{"compound": "BaH2SiP4O14", "space_group": "P-1", "system": "electrons in the conduction band", "method": "HSE06+SOC", "highest power factor over relaxation time (300 K) [×10¹⁰ W/(m K² s)]": 3.0, "highest power factor over relaxation time (600 K) [×10¹⁰ W/(m K² s)]": 8.3, "highest power factor over relaxation time (900 K) [×10¹⁰ W/(m K² s)]": 14}
{"compound": "BaCoO2", "space_group": "P3_121", "system": "(01-11)-oriented surface, terminated by a half-occupied layer of O over a half-occupied layer of Ba, a half-occupied layer of O and Co, from the bulk band edges", "method": "r2SCAN+U", "surface electron affinity [eV]": 1.63}
{"compound": "Sc5In2Te2", "space_group": "Cmce", "method": "DFT (r2SCAN)", "plasma frequency [eV]": 1.43, "rms Fermi velocity [×10⁵ m/s]": 2.12, "resistivity times mean free path [×10⁻¹⁶ Ω m²]": 54.3, "lowest plasma frequency [eV]": 1.43, "highest plasma frequency [eV]": 1.44, "resistivity times mean free path along best axis [×10⁻¹⁶ Ω m²]": 51.8}
{"compound": "Sr2Pt4InBi3", "space_group": "P-4m2", "method": "r2SCAN+rVV10", "mean Bader basin volume (Sr) [Å³]": 20.0, "mean Bader basin volume (Pt) [Å³]": 27.3, "mean Bader basin volume (In) [Å³]": 21.2, "mean Bader basin volume (Bi) [Å³]": 25.2}
{"compound": "SrHgSn", "space_group": "Cmc2_1", "system": "V_Hg (q = 0) center, 24-site supercell, all Δμ = 0 relative to the elemental phases", "method": "PET-MAD-S 1.6 (machine-learned potential)", "formation energy [eV]": 1.24}
{"compound": "Ag5OF5", "space_group": "C2/m", "method": "DFT (r2SCAN)", "bulk modulus [GPa]": 66}
{"compound": "SrCaAgSb", "space_group": "F-43m", "method": "PET-OMAD-S (machine-learned potential)", "remark": "without LO-TO splitting", "highest zone-center phonon frequency [cm⁻¹]": 151}
{"compound": "AgZnAl", "space_group": "P2_1/m", "method": "DFT (r2SCAN)", "density [g/cm³]": 7.07, "energy above competing phases [meV/atom]": 26, "cohesive energy [eV/atom]": 2.65, "states at Fermi level [per eV per atom]": 0.12}
{"compound": "Na2Y2UTe6", "space_group": "C2/m", "method": "r2SCAN+rVV10", "distance to the next valence band of its spin [eV]": 0.00}
{"compound": "MoZn", "space_group": "Fd-3m", "method": "DFT (r2SCAN)", "density [g/cm³]": 9.24, "energy above competing phases [meV/atom]": 173, "cohesive energy [eV/atom]": 3.43, "states at Fermi level [per eV per atom]": 0.41}
{"compound": "SrRuPdGe2", "space_group": "I-4m2", "method": "DFT (r2SCAN)", "mean Bader basin volume (Sr) [Å³]": 18.1, "mean Bader basin volume (Ru) [Å³]": 20.1, "mean Bader basin volume (Pd) [Å³]": 19.6, "mean Bader basin volume (Ge) [Å³]": 19.6}
{"compound": "Tb4CoCd", "space_group": "F-43m", "method": "DFT (r2SCAN)", "phonon energy below which half of the resistivity at 77 K lies [meV]": 8.2}
{"compound": "Sc2Fe2In", "space_group": "C2/m", "method": "DFT (r2SCAN)", "reflectance (450 nm) [%]": 47, "reflectance (550 nm) [%]": 51, "reflectance (633 nm) [%]": 52, "reflectance (650 nm) [%]": 53}
{"compound": "Ti6C2N", "space_group": "P4_2/mnm", "method": "DFT (r2SCAN)", "rms displacement along one axis at 298 K (Ti) [Å]": 0.060, "rms displacement along one axis at 298 K (C) [Å]": 0.064, "rms displacement along one axis at 298 K (N) [Å]": 0.062}
{"compound": "Ba2SnO3", "space_group": "Pnma", "method": "DFT (r2SCAN)", "density [g/cm³]": 5.78, "cohesive energy [eV/atom]": 5.09}
{"compound": "CsTi4Ge2Si2Te4", "space_group": "Cmm2", "method": "DFT (r2SCAN)", "computed band gap [eV]": 0.00}